Computed values

crystal  functional  ionisation energy of a hydrogen-like donor [meV]  effective donor Bohr radius aD [Å]  static dielectric constant for point-charge screening
monoclinic InTaO4  r2SCAN meta-GGA  86.59  4.9  16.8